Calculated properties

trigonal YAlTeO6 (space group P-31c), missing tellurium atom by DD-RSH-CAM → (2−/0) defect level above the top of the valence band 4.12 eV, (2−/0) defect level below the bottom of the conduction band 3.39 eV, (5−/2−) defect level above the top of the valence band 5.02 eV, (5−/2−) defect level below the bottom of the conduction band 2.50 eV, (6−/5−) defect level above the top of the valence band 5.78 eV, (6−/5−) defect level below the bottom of the conduction band 1.74 eV
orthorhombic TaNb4Mo (space group Cmmm), under uniaxial strain of -2% in the [100] direction by DFT (PBEsol) → frequency of the lowest Γ-point optical mode (negative values denote imaginary frequencies) 114.9 cm⁻¹
rhombohedral BaMg2(PO4)2(01-15) surface (space group R-3), O-terminated, with O beneath by DFT (r2SCAN) → energy of filled surface states above the top of the valence band 0.85 eV, onset of empty surface states below the bulk CB edge 0.58 eV, mean in-plane tensile surface stress 0.5 N/m
heidornite (Na2Ca3B5O8(SO4)2(OH)2Cl), at 300 kelvin by DFT (r2SCAN) → phonon thermal conductivity 1.3 W m-1 K-1, lattice contribution to the thermal conductivity with 100 nm grains 1.2 W m-1 K-1, ρc_v 2.23 MJ/(m³ K)
NaZnSiO3(OH) (space group P212121), holes by r2SCAN + spin-orbit coupling → Seebeck coefficient at 900 K and a carrier concentration of 1e+18 cm⁻³ 824 μV K⁻¹, Seebeck coefficient at 900 K and a carrier concentration of 1e+19 cm⁻³ 626 μV K⁻¹, Seebeck coefficient at 900 K and a carrier concentration of 1e+20 cm⁻³ 428 μV K⁻¹, Seebeck coefficient at 900 K and a carrier concentration of 1e+21 cm⁻³ 230 μV K⁻¹
tetragonal La2NiAuC (space group P4/mmm) by DFT (r2SCAN) → interband part of Im ε(ω) at a photon energy of 3 eV 5.9, interband part of Im ε(ω) at a photon energy of 5 eV 5.9
tetragonal BeZnSi2As4 (space group I-4), substitutional oxygen on the arsenic site, under the most favorable growth conditions for the defect by r2SCAN with HSE06 band edges → formation energy (EF = Eg/2) 3.40 eV
Fr2Li2CoO4 (space group P-1) by r2SCAN+U → net magnetization 0.00 μB per atom